Sc4ZnGeC2 (space group P-6m2) by r2SCAN meta-GGA => cell volume (8 atoms) 134.8 Å³
CuNiSrZn (space group R3m) by HSE06 hybrid DFT => cell volume (hexagonal axes) 244.6 Å³, number of atoms in the cell 12, volume per atom 20.38 Å³
Ir2LiO6 (space group P321) by r2SCAN meta-GGA => conventional cell volume (27 atoms) 261.1 Å³
C27Ca26Se9Th (space group P-6m2) by B3LYP => volume of the unit cell (63 atoms) 1240 Å³